First-principles data

PET-OMat-S (machine-learned potential) predicts that Pd₃AuBi₂Sb₆ (R3̄) has a unit cell volume (hexagonal axes, 36 atoms) of 897.3 Å³ and a volume per atom of 24.92 Å³. LDA gives Ba₂Li₂STeF₂ (P4mm) a unit cell volume (8 atoms) of 166.6 Å³. LDA predicts that ZnCN₂ (zinc carbodiimide) (R3̄m) has a unit cell volume (hexagonal axes, 12 atoms) of 122.2 Å³ and a volume per atom of 10.18 Å³. r²SCAN+rVV10 gives SrPr₁₁MgBr₃₅ (Pm) a unit cell volume of 1455 Å³ and a number of atoms in the cell of 48. r2SCAN predicts that La₅YN₄ (C2/m) has a unit cell volume of 434.4 Å³ and a number of atoms in the cell of 20. r2SCAN predicts that CsPb₁₂ (R3̄) has a unit cell volume (hexagonal axes) of 1303 Å³ and a number of atoms in the cell of 39. r2SCAN gives ScMo₂B₆ (R3̄m) a unit cell volume (hexagonal axes) of 251.9 Å³ and a number of formula units Z of 3. PBE gives VSi₂ (vanadium disilicide) (I4/mmm) a unit cell volume of 77.55 Å³ and a number of atoms in the cell of 6. SevenNet-0 (machine-learned potential) predicts that Mg₃PbF₈ (Pm3̄m) has a unit cell volume (12 atoms) of 146.1 Å³. r²SCANh gives Li₃Al₃Se₄S₂ (Fdd2) a unit cell volume of 2102 Å³ and a number of formula units Z of 8. SevenNet-0 (machine-learned potential) gives RbZrBr₃ (P6₃/mmc) a unit cell volume (10 atoms) of 339.3 Å³. SevenNet-0+D3(BJ) (machine-learned potential) predicts that Cd₃ZnS₃Te (P3m1) has a unit cell volume of 206.0 Å³ and a number of formula units Z of 1. r2SCAN predicts that Ca2USb2O10 (C2/m) has a unit cell volume of 420.9 Å³ and a number of formula units Z of 2. PBE predicts that CuCo₄AlSe₈ (F4̄3m) has a unit cell volume (Z = 4) of 1042 Å³. r2SCAN gives TaW₂ (P3̄m1) a unit cell volume of 49.36 Å³ and a number of formula units Z of 1. rev-vdW-DF2 predicts that ε-indium(II) selenide has a unit cell volume (8 atoms) of 239.0 Å³ and a volume per atom of 29.88 Å³. SevenNet-l3i5 (machine-learned potential) predicts that TiMoIr₂Co₄ (Cmmm) has a unit cell volume of 203.6 Å³, a number of atoms in the cell of 16 and a volume per atom of 12.73 Å³. r2SCAN predicts that SrCdS₂ (Pnma) has a unit cell volume of 392.2 Å³ and a number of formula units Z of 4. HISS predicts that B2 CoGa has a unit cell volume (2 atoms) of 22.37 Å³ and a volume per atom of 11.18 Å³. SevenNet-0 (machine-learned potential) gives TaW3Mo2 (Amm2) a unit cell volume of 197.1 Å³ and a number of formula units Z of 2. r2SCAN gives RbCd₄Bi₃ (P4/mmm) a unit cell volume of 267.0 Å³, a number of atoms in the cell of 8 and a volume per atom of 33.38 Å³. r²SCAN+rVV10 gives Tl₂HfBr₆ (thallium hafnium bromide) (R3̄) a unit cell volume (hexagonal axes) of 850.0 Å³ and a number of atoms in the cell of 27. r2SCAN gives CrSeBr (chromium selenide bromide) (P4₂/mmc) a unit cell volume (12 atoms) of 284.5 Å³ and a volume per atom of 23.71 Å³. PBEsol predicts that FeRh₂Co (I4̄m2) has a unit cell volume of 97.82 Å³, a number of atoms in the cell of 8 and a volume per atom of 12.23 Å³. r²SCAN+rVV10 predicts that BaLaSe₂F (P4/nmm) has a unit cell volume (Z = 2) of 280.9 Å³. PBEsol predicts that MnOsCo6Ga4 (I4/mmm) has a unit cell volume (24 atoms) of 273.8 Å³ and a volume per atom of 11.41 Å³. PBEsol predicts that MgLa₂SiO₆ (R3̄) has a unit cell volume (hexagonal axes) of 328.2 Å³ and a number of atoms in the cell of 30. revPBE predicts that Cu₃Cl₂Br (Immm) has a unit cell volume of 230.3 Å³, a number of formula units Z of 2 and a volume per atom of 19.19 Å³. HSE06 predicts that Ti₇NbMo₂Ni₂ (I4mm) has a unit cell volume of 367.6 Å³, a number of formula units Z of 2 and a volume per atom of 15.32 Å³. r²SCAN+rVV10 predicts that La3ZnO (Cmcm) has a unit cell volume (Z = 4) of 494.8 Å³. SevenNet-l3i5 (machine-learned potential) gives SrLa₄Pt₄ (I4/m) a unit cell volume of 572.5 Å³ and a number of atoms in the cell of 18. r2SCAN predicts that Ni₃B (trinickel boride) (Pnma) has a unit cell volume of 146.4 Å³ and a number of formula units Z of 4.